* NbZn3 contact to ZnO(000-1): DFT (r2SCAN) interfacial energy γ 0.71 J m-2
* Y3Si5 contact to ZnTe(110): DFT (r2SCAN) interfacial energy γ -0.44 J m-2
* NiGe contact to CdZnTe2(001): DFT (r2SCAN) interfacial energy γ 1.19 J m-2
* ZrOs2 contact to diamond(111): DFT (r2SCAN) interfacial energy γ 3.39 J m-2
* LaOs2 contact to CdTe(001): DFT (r2SCAN) interfacial energy γ -0.74 J m-2
* PdSn4 contact to ZnO(0001): DFT (r2SCAN) interfacial energy γ 0.95 J m-2
* VCoSi on GaAs(001): DFT (r2SCAN) interfacial energy γ 1.92 J m-2
* ZrAl3 contact to Ge(100): DFT (r2SCAN) interfacial energy γ 1.04 J m-2
* Hf3Si2 contact to 3C-SiC(100): DFT (r2SCAN) interfacial energy γ 1.62 J m-2
* Bi contact to BeTe(110): DFT (r2SCAN) interfacial energy γ 0.641 J m-2
* Cr3Si contact to BP(001): DFT (r2SCAN) interfacial energy γ 2.22 J m-2
* TaSi2 contact to AlSb(001): DFT (r2SCAN) interfacial energy γ 1.80 J m-2
* Re2P contact to β-Ga2O3(010): DFT (r2SCAN) interfacial energy γ 2.30 J m-2
* Ti2AlC contact to diamond(111): DFT (r2SCAN) interfacial energy γ 1.08 J m-2
* ZrSi contact to Ge(111): DFT (r2SCAN) interfacial energy γ 0.26 J m-2
* Lu5Si3 contact to AlN(0001): DFT (r2SCAN) interfacial energy γ 1.63 J m-2
* Ru contact to BeTe(110): DFT (r2SCAN) interfacial energy γ 1.76 J m-2
* NiZn contact to Si(110): DFT (r2SCAN) interfacial energy γ 0.05 J m-2
* Pt contact to N-terminated diamond(111): DFT (r2SCAN) interfacial energy γ 4.78 J m-2
* Pt7Cu contact to 4H-SiC(000-1): DFT (r2SCAN) interfacial energy γ -0.68 J m-2
* K contact to AlGaAs2(001): DFT (r2SCAN) interfacial energy γ -0.312 J m-2
* Nb5Si3 contact to GaSb(100): DFT (r2SCAN) interfacial energy γ 0.75 J m-2
* Gd contact to InGaAs2(001): DFT (r2SCAN) interfacial energy γ -3.56 J m-2
* WC contact to 4H-SiC(0001): DFT (r2SCAN) interfacial energy γ 3.01 J m-2
* Zr on Si(111): DFT (r2SCAN) interfacial energy γ -1.34 J m-2
* ErGa2 contact to Cd2SeTe(001): DFT (r2SCAN) interfacial energy γ -0.24 J m-2
* Ti2Ga contact to AlGaN2(000-1): DFT (r2SCAN) interfacial energy γ -0.94 J m-2
* AuCu3 on SiGe(001): DFT (r2SCAN) interfacial energy γ 0.71 J m-2
* VB on SiGe(001): DFT (r2SCAN) interfacial energy γ 2.12 J m-2
* Co2Si on ZnSe(001): DFT (r2SCAN) interfacial energy γ 1.74 J m-2
* ScAl3 contact to Si(111): DFT (r2SCAN) interfacial energy γ 0.94 J m-2
* GdB6 contact to AlGaSb2(110): DFT (r2SCAN) interfacial energy γ 0.84 J m-2